Simulation summary

Q: What does rigid-ion Morse (force field) give for the magnesium nickel oxide MgNiO$_{2}$ (space group C2/m)?
A: The cell volume V (24 atoms) is 224.6 Å³ and the volume per atom is 9.356 Å³.

Q: What does r2SCAN+rVV10 give for Ge2RuI6 (space group C2/m)?
A: The unit cell volume is 609.8 Å³ and the number of formula units Z is 2.

Q: What does HSE give for the tungsten ruthenium nitride W$_{2}$RuN (space group P-6m2)?
A: The unit cell volume is 49.40 Å³ and the number of formula units Z is 1.

Task: estimate the PET-OMAD-S (machine-learned potential) result for CdAl4P4Te (space group R3m).
Answer: cell volume V (hexagonal axes, Z = 3) 676.4 Å³

Q: What does WC give for CuO (space group P42/mmc)?
A: The conventional cell volume (Z = 2) is 43.10 Å³.

Q: What does HSEsol give for LiCuGa2Se4 (space group I-4)?
A: The unit cell volume is 350.7 Å³ and the number of formula units Z is 2.

Task: estimate the r²SCAN result for BaBi4Sn4O15 (space group Cmc21).
Answer: unit cell volume 1378 Å³, number of formula units Z 4 and volume per atom 14.35 Å³

Task: estimate the GGA-PBE result for GaAlAsSb (space group P3m1).
Answer: unit cell volume 321.0 Å³, number of formula units Z 3 and volume per atom 26.75 Å³

Task: estimate the GGA-PBEsol result for the Eu-Pd compound EuPd$_{3}$ (space group Pm-3m).
Answer: unit cell volume (Z = 1) 68.80 Å³

Task: estimate the r2SCAN+rVV10 result for TlSbSeS (space group P-1).
Answer: unit cell volume 225.8 Å³, number of formula units Z 2 and volume per atom 28.22 Å³

Task: estimate the r²SCAN result for H$_{3}$OCoCl$_{3}$ (space group P6$_{3}$).
Answer: cell volume V 251.8 Å³ and number of atoms in the cell 16

Q: What does GGA-PBEsol give for the scandium oxide Sc$_{3}$O (space group R-3c)?
A: The volume of the conventional unit cell (hexagonal axes, Z = 6) is 412.2 Å³ and the volume per atom is 17.17 Å³.